Q: What does r2SCAN+U give for triclinic CoSn2V3(PO4)6 (P1)?
A: The net moment is 0.2 μB per atom.

Task: estimate the r²SCAN result for trigonal AuCuZn (P3m1).
Answer: volume 14 Å³ per atom

Q: What does r²SCAN give for tetragonal Pd5BiAs (P4/mmm)?
A: The states at Fermi level with spin-orbit coupling is 0.58 per eV per atom.

Task: estimate the r²SCAN result for tetragonal ScPdZn (I4mm).
Answer: interband ε2 (3 eV) 11 and interband ε2 (5 eV) 9.8

Q: What does r2SCAN with HSE06 band edges give for a Mg vacancy (V(Mg)) in monoclinic Mg2Ge3O8 (C2/m) (in the growth environment that most promotes this defect)?
A: The formation energy with Fermi level in mid gap is 2.96 eV.

Task: estimate the r²SCAN result for monoclinic La4IrSn2 (C2/m).
Answer: energy of formation -0.8 eV per atom

Task: estimate the HSE06 without dispersion (on r2SCAN+rVV10's structures) result for triclinic IrNb9S20 (P-1) (scheme: MBD-FI, parts: layers).
Answer: exfoliation energy in HSE06 without a dispersion term -3.6 meV/Å²

Q: What does r²SCAN give for orthorhombic Pd3Pt3Ge2 (Pmmm)?
A: The interband ε2 (0.5 eV) is 19, the interband ε2 (0.75 eV) is 22, the interband ε2 (1 eV) is 25, the interband ε2 (1.25 eV) is 28, the interband ε2 (1.5 eV) is 29 and the interband ε2 (2 eV) is 44.

Q: What does r²SCAN give for monoclinic Ca3LaIr (C2/m)?
A: The bulk modulus is 28 GPa.

Task: estimate the PBEsol result for a substitutional Mg impurity (Mg(Rh)) in face-centered cubic metallic rhodium (1-in-27 replacement).
Answer: substitution energy -0.5 eV

Q: What does r²SCAN give for tetragonal Ca5Hg3 (I4/mcm)?
A: The mean Bader basin volume (Ca) is 17.9 Å³ and the mean Bader basin volume (Hg) is 51.7 Å³.

Task: estimate the r2SCAN with HSE06 band edges result for a Si vacancy (V(Si)) in monoclinic Cu2ZnSiTe2S2 (C2) (in the growth environment that most promotes this defect).
Answer: formation energy with Fermi level at valence band top (charge +2) 1.99 eV, formation energy with Fermi level at valence band top (charge +1) 2.47 eV, formation energy with Fermi level at valence band top (charge -1) 3.50 eV, formation energy with Fermi level at valence band top (charge -2) 4.10 eV, formation energy with Fermi level at valence band top (charge -3) 5.65 eV and formation energy with Fermi level at valence band top (charge -4) 7.55 eV

Q: What does r2SCAN+rVV10 give for trigonal InGeSb (P31)?
A: The volume is 30 Å³ per atom.

Task: estimate the r2SCAN+rVV10 with HSE06 band edges result for K substituting for Ba (K(Ba)) in orthorhombic Ba2YGaTe5 (Cmc21) (under growth conditions most conducive to the defect, on the 4a site at (0, 0.13, 0.36)) (remark: further charges may be stable).
Answer: formation energy with Fermi level at valence band top (charge +1) 1.09 eV, formation energy with Fermi level at valence band top (charge 0) 0.90 eV and formation energy with Fermi level at valence band top (charge -1) 1.09 eV

Task: estimate the r²SCAN result for tetragonal NaReF8 (P4/nmm).
Answer: energy above hull 4 meV/atom, cohesive energy 3.95 eV/atom, density 4.96 g/cm³ and formation energy with spin-orbit coupling -2.375 eV/atom

Q: What does r2SCAN with HSE06 band edges give for Sr on In's site in Sr2InTaO6 (C2/m) (in the growth that favours it most)?
A: The formation energy with Fermi level at valence band top (charge +1) is 1.77 eV, the formation energy with Fermi level at valence band top (charge 0) is 2.04 eV and the formation energy with Fermi level at valence band top (charge -1) is 3.14 eV.

Q: What does r²SCAN give for tetragonal SrMgPdSn2 (I-4m2)?
A: The nearest neighbours (Mg–Sn) is 2.78 Å, the nearest neighbours (Pd–Sn) is 2.78 Å and the nearest neighbours (Sr–Sn) is 3.52 Å.

Task: estimate the PBEsol result for hexagonal Sc2TeS (P63/mmc).
Answer: density of states within about 0.4 eV of the Fermi level 0.378 states/eV per atom, shear modulus (Hill average) 53.79 GPa, Young's modulus (Hill average) 134.6 GPa, elastic constant C11 139.3 GPa, elastic constant C12 57.27 GPa and elastic constant C13 65.86 GPa

Q: What does r2SCAN+rVV10 give for monoclinic C10H24Cl2GeP2 (C2/c)?
A: The band centre from the valence band top (filled shells, H 1s) is -5.36 eV, the electrons per atom (filled shells, Cl 3p) is 5.6 and the band centre from the valence band top (filled shells, Cl 3p) is -1.41 eV.

Q: What does r²SCAN give for monoclinic Ni4PtAl (C2/m)?
A: The calculated band gap with spin-orbit coupling is 0.00 eV.

Task: estimate the r²SCAN result for tetragonal HfGe5N8 (I-4).
Answer: static permittivity 14

Q: What does PBEsol give for tetragonal Zr5Li (P4/mmm)?
A: The lowest optical phonon at the zone centre (negative if imaginary) is 56.90 cm⁻¹, the resistivity from phonons at 300 K (in the basal plane) is 62.71 μΩ cm, the resistivity from phonons at 300 K (along c) is 141.0 μΩ cm, the electron-phonon coupling constant λ is 1.393 and the electrons' mean free path at 300 K is 1.890 nm.

Q: What does r²SCAN give for trigonal Cs3NaAg2F9 (P-3m1)?
A: The electrons per atom (filled shells, Cs 5p) is 5.9, the band centre from the valence band top (filled shells, Cs 5p) is -5.55 eV, the electrons per atom (filled shells, Ag 4d) is 9.1, the band centre from the valence band top (filled shells, Ag 4d) is -3.28 eV, the electrons per atom (filled shells, F 2p) is 5.7 and the band centre from the valence band top (filled shells, F 2p) is -2.60 eV.

Q: What does r²SCAN give for Sc2Mn3Si4 (P21/c)?
A: The mean Bader basin volume (Sc) is 10.6 Å³, the mean Bader basin volume (Mn) is 12.2 Å³ and the mean Bader basin volume (Si) is 18.2 Å³.